At the r2SCAN + SOC level, holes in CuCd2InS4 [I-42m] (remark: The undoped crystal's own electrons and holes change the coefficient by 10 μV/K or more up to 10¹⁸ per cm³ at 600 K and up to 10¹⁹ at 900 K, and the second set's often at heavier doping and lower temperature too. Those values, of which some even have their sign reversed, hang on the gap, and on giving electrons and holes the same relaxation time. r2SCAN usually makes a gap too narrow. HSE06 gives these bands a gap of 1.47 eV) shows a thermopower at 600 K for a doping level of 1e+18 cm⁻³ of 594 uV/K, a thermopower at 600 K for a doping level of 1e+19 cm⁻³ of 528 uV/K, a thermopower at 600 K for a doping level of 1e+20 cm⁻³ of 336 uV/K and a thermopower at 600 K for a doping level of 1e+21 cm⁻³ of 159 uV/K.

According to HSE06 + SOC, electrons in RuP3 [P-1] has a thermopower at 600 K for a doping level of 1e+18 cm⁻³ of -642 uV/K, a thermopower at 600 K for a doping level of 1e+19 cm⁻³ of -445 uV/K, a thermopower at 600 K for a doping level of 1e+20 cm⁻³ of -254 uV/K and a thermopower at 600 K for a doping level of 1e+21 cm⁻³ of -97 uV/K.

At the r2SCAN + SOC level, hole carriers in HfSnS₃ [Pnma] (remark: The undoped crystal's own electrons and holes change the coefficient by 10 μV/K or more up to 10¹⁸ per cm³ at 900 K, and the second set's often at heavier doping and lower temperature too. Those values hang on the gap, and on giving electrons and holes the same relaxation time. r2SCAN usually makes a gap too narrow. HSE06 gives these bands a gap of 1.67 eV) shows a thermopower at 600 K for a doping level of 1e+18 cm⁻³ of 590 uV/K, a thermopower at 600 K for a doping level of 1e+19 cm⁻³ of 393 uV/K, a thermopower at 600 K for a doping level of 1e+20 cm⁻³ of 203 uV/K and a thermopower at 600 K for a doping level of 1e+21 cm⁻³ of 56 uV/K.

At the r2SCAN + SOC level, electrons as charge carriers in Ca₇H₁₂Cl₂ [P6̄] shows a thermopower at 600 K for a doping level of 1e+18 cm⁻³ of -800 uV/K, a thermopower at 600 K for a doping level of 1e+19 cm⁻³ of -602 uV/K, a thermopower at 600 K for a doping level of 1e+20 cm⁻³ of -404 uV/K and a thermopower at 600 K for a doping level of 1e+21 cm⁻³ of -210 uV/K.

According to r2SCAN + SOC, hole carriers in chalcopyrite CuBS₂ has a thermopower at 600 K for a doping level of 1e+18 cm⁻³ of 713 uV/K, a thermopower at 600 K for a doping level of 1e+19 cm⁻³ of 516 uV/K, a thermopower at 600 K for a doping level of 1e+20 cm⁻³ of 329 uV/K and a thermopower at 600 K for a doping level of 1e+21 cm⁻³ of 175 uV/K.

At the HSE06 + SOC level, electrons as charge carriers in Sr₂ZnF₆ [Cmce] shows a thermopower at 600 K for a doping level of 1e+18 cm⁻³ of -520 uV/K, a thermopower at 600 K for a doping level of 1e+19 cm⁻³ of -324 uV/K, a thermopower at 600 K for a doping level of 1e+20 cm⁻³ of -144 uV/K and a thermopower at 600 K for a doping level of 1e+21 cm⁻³ of -38 uV/K.

According to HSE06 + SOC, electrons as charge carriers in vacancy-ordered double perovskite Rb₂SnBr₆ has a thermopower at 600 K for a doping level of 1e+18 cm⁻³ of -443 uV/K, a thermopower at 600 K for a doping level of 1e+19 cm⁻³ of -250 uV/K and a thermopower at 600 K for a doping level of 1e+20 cm⁻³ of -93 uV/K.

At the HSE06 + SOC level, hole carriers in CaBi₂Se₄ [R3̄m] shows a thermopower at 600 K for a doping level of 1e+18 cm⁻³ of 482 uV/K, a thermopower at 600 K for a doping level of 1e+19 cm⁻³ of 300 uV/K and a thermopower at 600 K for a doping level of 1e+20 cm⁻³ of 134 uV/K.

At the HSE06 + SOC level, holes in K2Cu2ThS4 [C2/m] shows a thermopower at 600 K for a doping level of 1e+18 cm⁻³ of 658 uV/K, a thermopower at 600 K for a doping level of 1e+19 cm⁻³ of 460 uV/K, a thermopower at 600 K for a doping level of 1e+20 cm⁻³ of 262 uV/K and a thermopower at 600 K for a doping level of 1e+21 cm⁻³ of 74 uV/K.

At the r2SCAN + SOC level, electrons in NaLi3Si6 [Pnma] (remark: The undoped crystal's own electrons and holes change the coefficient by 10 μV/K or more up to 10¹⁸ per cm³ at 300 K, up to 10¹⁹ at 600 K and up to 10²⁰ at 900 K, and the second set's often at heavier doping and lower temperature too. Those values, of which some even have their sign reversed, hang on the gap, and on giving electrons and holes the same relaxation time. r2SCAN usually makes a gap too narrow. HSE06 gives these bands a gap of 0.47 eV) shows a thermopower at 600 K for a doping level of 1e+19 cm⁻³ of -203 uV/K, a thermopower at 600 K for a doping level of 1e+20 cm⁻³ of -257 uV/K and a thermopower at 600 K for a doping level of 1e+21 cm⁻³ of -92 uV/K.

At the HSE06 + SOC level, electrons as charge carriers in Nb₂Ru₃Sn₂ [R3m] shows a thermopower at 600 K for a doping level of 1e+18 cm⁻³ of -529 uV/K, a thermopower at 600 K for a doping level of 1e+19 cm⁻³ of -339 uV/K, a thermopower at 600 K for a doping level of 1e+20 cm⁻³ of -157 uV/K and a thermopower at 600 K for a doping level of 1e+21 cm⁻³ of -40 uV/K.

According to HSE06 + SOC, hole carriers in cubic Y₂O₃ has a thermopower at 600 K for a doping level of 1e+18 cm⁻³ of 803 uV/K, a thermopower at 600 K for a doping level of 1e+19 cm⁻³ of 605 uV/K, a thermopower at 600 K for a doping level of 1e+20 cm⁻³ of 406 uV/K and a thermopower at 600 K for a doping level of 1e+21 cm⁻³ of 206 uV/K.

At the r2SCAN + SOC level, electrons as charge carriers in Ag₂AlF₅ [Immm] shows a thermopower at 600 K for a doping level of 1e+18 cm⁻³ of -514 uV/K, a thermopower at 600 K for a doping level of 1e+19 cm⁻³ of -318 uV/K and a thermopower at 600 K for a doping level of 1e+20 cm⁻³ of -139 uV/K.

According to HSE06 + SOC, hole carriers in Ru₂Si₃ [Pbcn] has a thermopower at 600 K for a doping level of 1e+18 cm⁻³ of 432 uV/K, a thermopower at 600 K for a doping level of 1e+19 cm⁻³ of 239 uV/K and a thermopower at 600 K for a doping level of 1e+20 cm⁻³ of 86 uV/K.

According to r2SCAN + SOC, hole carriers in V₂Mo₂O₁₁ [R3̄m] (remark: The undoped crystal's own electrons and holes change the coefficient by 10 μV/K or more up to 10¹⁸ per cm³ at 600 K and up to 10¹⁹ at 900 K, and the second set's often at heavier doping and lower temperature too. Those values, of which some even have their sign reversed, hang on the gap, and on giving electrons and holes the same relaxation time. r2SCAN usually makes a gap too narrow. HSE06 gives these bands a gap of 1.74 eV) has a thermopower at 600 K for a doping level of 1e+18 cm⁻³ of 807 uV/K, a thermopower at 600 K for a doping level of 1e+19 cm⁻³ of 624 uV/K, a thermopower at 600 K for a doping level of 1e+20 cm⁻³ of 426 uV/K and a thermopower at 600 K for a doping level of 1e+21 cm⁻³ of 232 uV/K.

According to r2SCAN + SOC, electrons as charge carriers in Ba₆TeSe₂S₃ [C2/m] has a thermopower at 600 K for a doping level of 1e+18 cm⁻³ of -590 uV/K, a thermopower at 600 K for a doping level of 1e+19 cm⁻³ of -392 uV/K, a thermopower at 600 K for a doping level of 1e+20 cm⁻³ of -202 uV/K and a thermopower at 600 K for a doping level of 1e+21 cm⁻³ of -61 uV/K.

According to r2SCAN + SOC, holes in BaCu2SnS4 [C2] (remark: The undoped crystal's own electrons and holes change the coefficient by 10 μV/K or more up to 10¹⁸ per cm³ at 900 K, and the second set's often at heavier doping and lower temperature too. Those values hang on the gap, and on giving electrons and holes the same relaxation time. r2SCAN usually makes a gap too narrow. HSE06 gives these bands a gap of 2.13 eV) has a thermopower at 600 K for a doping level of 1e+18 cm⁻³ of 750 uV/K, a thermopower at 600 K for a doping level of 1e+19 cm⁻³ of 551 uV/K, a thermopower at 600 K for a doping level of 1e+20 cm⁻³ of 354 uV/K and a thermopower at 600 K for a doping level of 1e+21 cm⁻³ of 164 uV/K.

At the HSE06 + SOC level, electrons as charge carriers in Zn₂OS [I4̄2d] shows a thermopower at 600 K for a doping level of 1e+18 cm⁻³ of -383 uV/K, a thermopower at 600 K for a doping level of 1e+19 cm⁻³ of -195 uV/K and a thermopower at 600 K for a doping level of 1e+20 cm⁻³ of -62 uV/K.

At the r2SCAN + SOC level, hole carriers in stibnite (Sb₂S₃) shows a thermopower at 600 K for a doping level of 1e+18 cm⁻³ of 686 uV/K, a thermopower at 600 K for a doping level of 1e+19 cm⁻³ of 488 uV/K, a thermopower at 600 K for a doping level of 1e+20 cm⁻³ of 297 uV/K and a thermopower at 600 K for a doping level of 1e+21 cm⁻³ of 129 uV/K.

According to r2SCAN + SOC, electrons as charge carriers in RhSnTe [P2₁/c] (remark: The undoped crystal's own electrons and holes change the coefficient by 10 μV/K or more up to 10¹⁸ per cm³ at 300 K, up to 10¹⁹ at 600 K and up to 10²⁰ at 900 K, and the second set's often at heavier doping and lower temperature too. Those values, of which some even have their sign reversed, hang on the gap, and on giving electrons and holes the same relaxation time. r2SCAN usually makes a gap too narrow. HSE06 gives these bands a gap of 0.49 eV) has a thermopower at 600 K for a doping level of 1e+18 cm⁻³ of -9 uV/K, a thermopower at 600 K for a doping level of 1e+19 cm⁻³ of -254 uV/K, a thermopower at 600 K for a doping level of 1e+20 cm⁻³ of -231 uV/K and a thermopower at 600 K for a doping level of 1e+21 cm⁻³ of -108 uV/K.

According to r2SCAN + SOC, electrons as charge carriers in KTiPSe₅ [C2/m] (remark: The undoped crystal's own electrons and holes change the coefficient by 10 μV/K or more up to 10¹⁹ per cm³ at 900 K, and the second set's often at heavier doping and lower temperature too. Those values hang on the gap, and on giving electrons and holes the same relaxation time. r2SCAN usually makes a gap too narrow. HSE06 gives these bands a gap of 1.63 eV) has a thermopower at 600 K for a doping level of 1e+18 cm⁻³ of -676 uV/K, a thermopower at 600 K for a doping level of 1e+19 cm⁻³ of -478 uV/K, a thermopower at 600 K for a doping level of 1e+20 cm⁻³ of -279 uV/K and a thermopower at 600 K for a doping level of 1e+21 cm⁻³ of -74 uV/K.

According to HSE06 + SOC, electrons as charge carriers in Ag₂Sc₂ZrS₆ [P3̄1m] has a thermopower at 600 K for a doping level of 1e+18 cm⁻³ of -655 uV/K, a thermopower at 600 K for a doping level of 1e+19 cm⁻³ of -457 uV/K, a thermopower at 600 K for a doping level of 1e+20 cm⁻³ of -264 uV/K and a thermopower at 600 K for a doping level of 1e+21 cm⁻³ of -100 uV/K.

At the HSE06 + SOC level, electrons as charge carriers in Ba₂SiSe₄ [P2₁/m] shows a thermopower at 600 K for a doping level of 1e+18 cm⁻³ of -625 uV/K, a thermopower at 600 K for a doping level of 1e+19 cm⁻³ of -427 uV/K, a thermopower at 600 K for a doping level of 1e+20 cm⁻³ of -233 uV/K and a thermopower at 600 K for a doping level of 1e+21 cm⁻³ of -83 uV/K.

According to r2SCAN + SOC, electrons as charge carriers in BaCaSiS₄ [P2₁/m] has a thermopower at 600 K for a doping level of 1e+18 cm⁻³ of -564 uV/K, a thermopower at 600 K for a doping level of 1e+19 cm⁻³ of -367 uV/K, a thermopower at 600 K for a doping level of 1e+20 cm⁻³ of -181 uV/K and a thermopower at 600 K for a doping level of 1e+21 cm⁻³ of -56 uV/K.